tin(IV) oxide in P3<sub>2</sub>21, #154 | LDA+U | unit cell volume 129.6 Å³ | number of atoms in the cell 9
Fe<sub>2</sub>SeS<sub>3</sub> in Pm, #6 | DFT (PBEsol) | conventional cell volume 82.52 Å³ | number of formula units Z 1
Rb<sub>2</sub>N<sub>3</sub>I in P4/mbm, #127 | r2SCAN+D3(BJ) | volume of the conventional unit cell (12 atoms) 310.0 Å³ | volume per atom 25.83 Å³
L12 TiPd<sub>3</sub> | OFR2 | volume of the conventional unit cell (Z = 1) 58.09 Å³ | volume per atom 14.52 Å³
TiBiFe2O6 in No. 146 | DFT (PBEsol) (remark: not the ground state) | volume of the unit cell (hexagonal axes) 344.4 Å³ | number of atoms in the cell 30
Cs<sub>3</sub>Rb<sub>2</sub>Cl<sub>5</sub> in P4/mmm, #123 | PET-MAD-S 1.6 (machine-learned potential) | unit cell volume 334.6 Å³ | number of formula units Z 1
GaAlBAs2P in P21 | r2SCAN meta-GGA | unit cell volume 225.2 Å³ | number of formula units Z 2
Be2ZnSe3 in Cc | HSE06 hybrid DFT | unit-cell volume (24 atoms) 452.6 Å³ | volume per atom 18.86 Å³
CsCe<sub>2</sub>CuTeSe<sub>3</sub> in Cmcm, #63 | r2SCAN+rVV10 | volume of the conventional unit cell (32 atoms) 986.2 Å³ | volume per atom 30.82 Å³
Hf<sub>6</sub>Ga<sub>2</sub>C in P4/mmm, #123 | MACE-MPA-0 (machine-learned potential) | unit-cell volume 167.0 Å³ | number of formula units Z 1
zinc silicon nitride in Pmc2<sub>1</sub>, #26 | HSE06 hybrid DFT | volume of the conventional unit cell 163.7 Å³ | number of atoms in the cell 16 | volume per atom 10.23 Å³
Pt2CuAl4 in R-3m | r2SCAN meta-GGA | unit cell volume (hexagonal axes, Z = 3) 317.5 Å³ | volume per atom 15.12 Å³